Computed values

HSE06+SOC gives n-type carriers in Ca₇N₉NbSi₂ (P2₁/m, no. 11) a maximum power factor per unit relaxation time (PF/τ) at 300 K of 4.6 ×10¹⁰ W/(m K² s), a maximum power factor per unit relaxation time (PF/τ) at 600 K of 12 ×10¹⁰ W/(m K² s) and a maximum power factor per unit relaxation time (PF/τ) at 900 K of 17 ×10¹⁰ W/(m K² s). r²SCAN+SOC gives n-type carriers in As₂SSe₂ (R3m, no. 160) (remark: The undoped crystal's own electrons and holes change the coefficient by 10 μV/K or more up to 10¹⁹ per cm³ at 900 K, and the second set's often at heavier doping and lower temperature too. Those values hang on the gap, and on giving electrons and holes the same relaxation time. r2SCAN usually makes a gap too narrow. HSE06 gives these bands a gap of 0.97 eV) a peak τ-scaled power factor σS²/τ at 300 K under the constraint abs(S) ≥ 100 μV K⁻¹ of 11 ×10¹⁰ W/(m K² s). r²SCAN+SOC predicts that positive charge carriers (holes) in Sr₂MgH₆ (strontium magnesium hydride) (P-3m1, no. 164) has a maximum power factor per unit relaxation time (PF/τ) at 300 K of 20 ×10¹⁰ W/(m K² s), a maximum power factor per unit relaxation time (PF/τ) at 600 K of 38 ×10¹⁰ W/(m K² s) and a maximum power factor per unit relaxation time (PF/τ) at 900 K of 58 ×10¹⁰ W/(m K² s). r²SCAN+SOC gives holes in Mg3ZnO4 (P4/mmm) a maximum power factor per unit relaxation time (PF/τ) at 300 K of 15 ×10¹⁰ W/(m K² s), a maximum power factor per unit relaxation time (PF/τ) at 600 K of 28 ×10¹⁰ W/(m K² s) and a maximum power factor per unit relaxation time (PF/τ) at 900 K of 40 ×10¹⁰ W/(m K² s). r²SCAN+SOC gives positive charge carriers (holes) in ZnBe₂Te₃ (zinc beryllium telluride) (Cc, no. 9) a maximum power factor per unit relaxation time (PF/τ) at 300 K of 5.8 ×10¹⁰ W/(m K² s), a maximum power factor per unit relaxation time (PF/τ) at 600 K of 17 ×10¹⁰ W/(m K² s) and a maximum power factor per unit relaxation time (PF/τ) at 900 K of 31 ×10¹⁰ W/(m K² s). r²SCAN+SOC predicts that electrons in CuScHfSe4 (Imma) (remark: The undoped crystal's own electrons and holes change the coefficient by 10 μV/K or more up to 10¹⁹ per cm³ at 300 K, up to 10¹⁹ at 600 K and up to 10²⁰ at 900 K, and the second set's often at heavier doping and lower temperature too. Those values hang on the gap, and on giving electrons and holes the same relaxation time. r2SCAN usually makes a gap too narrow. HSE06 gives these bands a gap of 0.47 eV) has a peak τ-scaled power factor σS²/τ at 300 K under the constraint abs(S) ≥ 100 μV K⁻¹ of 1.6 ×10¹⁰ W/(m K² s) and a peak τ-scaled power factor σS²/τ at 600 K under the constraint abs(S) ≥ 100 μV K⁻¹ of 4.7 ×10¹⁰ W/(m K² s). HSE06+SOC gives electrons in Y2MgTe4 (C2/m) a maximum power factor per unit relaxation time (PF/τ) at 300 K of 21 ×10¹⁰ W/(m K² s), a maximum power factor per unit relaxation time (PF/τ) at 600 K of 48 ×10¹⁰ W/(m K² s) and a maximum power factor per unit relaxation time (PF/τ) at 900 K of 73 ×10¹⁰ W/(m K² s). r²SCAN+SOC predicts that electrons in tetragonal WSi2 (I4/mmm) (remark: The undoped crystal's own electrons and holes change the coefficient by 10 μV/K or more up to 10²¹ per cm³ at 300 K, up to 10²¹ at 600 K and up to 10²¹ at 900 K, and the second set's often at heavier doping and lower temperature too. Those values hang on the overlap, and on giving electrons and holes the same relaxation time. HSE06 gives these bands no gap) has a maximum power factor per unit relaxation time (PF/τ) at 300 K of 0.023 ×10¹⁰ W/(m K² s), a maximum power factor per unit relaxation time (PF/τ) at 600 K of 0.23 ×10¹⁰ W/(m K² s) and a maximum power factor per unit relaxation time (PF/τ) at 900 K of 1.4 ×10¹⁰ W/(m K² s). r²SCAN+SOC predicts that n-type carriers in AgFO₃S (P2₁, no. 4) has a maximum power factor per unit relaxation time (PF/τ) at 600 K of 8.5 ×10¹⁰ W/(m K² s) and a maximum power factor per unit relaxation time (PF/τ) at 900 K of 16 ×10¹⁰ W/(m K² s). HSE06+SOC predicts that n-type carriers in Cu₆TaNbS₈ (copper tantalum niobium sulfide) (P-4m2, no. 115) has a peak τ-scaled power factor σS²/τ at 300 K under the constraint abs(S) ≥ 100 μV K⁻¹ of 11 ×10¹⁰ W/(m K² s). HSE06+SOC gives n-type carriers in Ni2In-type F₂Sr a maximum power factor per unit relaxation time (PF/τ) at 300 K of 3.1 ×10¹⁰ W/(m K² s), a maximum power factor per unit relaxation time (PF/τ) at 600 K of 8.8 ×10¹⁰ W/(m K² s) and a maximum power factor per unit relaxation time (PF/τ) at 900 K of 16 ×10¹⁰ W/(m K² s). r²SCAN+SOC predicts that positive charge carriers (holes) in glaserite K₃NaO₈S₂ (remark: The holes are so heavy that they may hop rather than move in bands, which the calculation assumes) has a maximum power factor per unit relaxation time (PF/τ) at 300 K of 18 ×10¹⁰ W/(m K² s), a maximum power factor per unit relaxation time (PF/τ) at 600 K of 18 ×10¹⁰ W/(m K² s) and a maximum power factor per unit relaxation time (PF/τ) at 900 K of 17 ×10¹⁰ W/(m K² s).